- RhCo7 (Fmmm): PET-OMat-S (machine-learned potential) unit cell volume 364.3 Å³, number of atoms in the cell 32
- ScMoSbO₆ (P-1, no. 2): r²SCAN+rVV10 cell volume (18 atoms) 334.4 Å³
- TaMnPd2 (I4/mmm): BEEF-vdW (remark: not the ground state) volume of the conventional unit cell (8 atoms) 123.1 Å³
- NaYS2 (R-3m): DFT (LDA) conventional cell volume (hexagonal axes) 254.4 Å³, number of atoms in the cell 12
- ordered Hf₀.₇₅Ti₀.₂₅N (P4/mmm, no. 123): rev-vdW-DF2 cell volume 88.75 Å³, number of atoms in the cell 8
- La2WO6 (I-42m): PET-OMAD-S (machine-learned potential) cell volume (18 atoms) 305.5 Å³, volume per atom 16.97 Å³
- CaLu2Au3 (P4/mmm): SCAN+rVV10 volume of the unit cell 128.2 Å³, number of formula units Z 1, volume per atom 21.37 Å³
- YNi₂Zn₄ (I4/mmm, no. 139): DFT-PBEsol unit cell volume 199.0 Å³, number of atoms in the cell 14
- antimony arsenide (Pm-3m, no. 221): PET-OMAD-S (machine-learned potential) unit cell volume (2 atoms) 43.82 Å³
- HfZrN2 (P4/mmm): DFT-PBE cell volume V (4 atoms) 47.55 Å³
- CsAuSe2 (P4/mbm): DFT-r2SCAN unit cell volume (8 atoms) 263.8 Å³
- Cs₄Ta₃BiO₁₂ (Im-3m, no. 229): MACE-MPA-0 (machine-learned potential) unit-cell volume (Z = 2) 610.9 Å³
- Ga₄PSb₃ (P-43m, no. 215): revPBE+D3(BJ) cell volume V 208.9 Å³, number of formula units Z 1
- BaSrCa₂Bi₂O (I4mm, no. 107): DFT-PBEsol conventional cell volume (Z = 2) 410.5 Å³, volume per atom 29.32 Å³
- RuFeCu₄ (Pmmm, no. 47): SevenNet-0 (machine-learned potential) unit-cell volume 74.18 Å³, number of formula units Z 1
- K₃WO₄F (P-43m, no. 215): PET-OMat-S (machine-learned potential) conventional cell volume 190.2 Å³, number of formula units Z 1
- CoRuO₃ (Pmn2₁, no. 31): r²SCAN+U unit-cell volume 439.2 Å³, number of formula units Z 8
- InAl4SbP4 (Cm): SevenNet-l3i5 (machine-learned potential) volume of the conventional unit cell 471.6 Å³, number of formula units Z 2
- Hf₄Zn₂In₅ (P2/m, no. 10): DFT-HSE06 unit-cell volume (11 atoms) 226.2 Å³, volume per atom 20.57 Å³
- TlMnPaO₆ (P312, no. 149): DFT-r2SCAN volume of the conventional unit cell (9 atoms) 114.3 Å³
- Al₅InSb₂As₄ (P3m1, no. 156): DFT-PBEsol volume of the conventional unit cell 309.8 Å³, number of atoms in the cell 12, volume per atom 25.82 Å³
- Pb₇Ti₁₆SnO₄₈ (C2/m, no. 12): B3LYP cell volume V (144 atoms) 1758 Å³
- Rb3KRe2O9 (P63/mmc): DFT-r2SCAN unit cell volume 531.0 Å³, number of formula units Z 2
- Ba₆Ni₅O₁₅ (R32, no. 155): DFT-PBEsol cell volume (hexagonal axes) 1058 Å³, number of formula units Z 3
- Cd₂ZnS₂Se (P3m1, no. 156): DFT-PBE unit cell volume 151.5 Å³, number of atoms in the cell 6
- Pt3SO3 (R-3c): DFT-r2SCAN volume of the conventional unit cell (hexagonal axes, 42 atoms) 593.6 Å³
- Y₂BiSbSe₆ (Pm, no. 6): DFT-PBEsol volume of the conventional unit cell (Z = 1) 258.4 Å³
- Al3PAs2 (I4/mmm): DFT-PBEsol volume of the unit cell (Z = 2) 208.6 Å³
- Ge₃Sn₃N₈ (P-6, no. 174): DFT-r2SCAN conventional cell volume 200.1 Å³, number of formula units Z 1
- TiPtSe₄ (P2₁/m, no. 11): DFT (LDA) unit cell volume 247.2 Å³, number of formula units Z 2, volume per atom 20.60 Å³
- vacancy-ordered double perovskite rubidium hexachlorostannate: BLYP unit cell volume 1211 Å³, number of formula units Z 4
- ZnIn₂(P₂S₆)₂ (P2/c, no. 13): r²SCAN+rVV10 unit cell volume (38 atoms) 827.6 Å³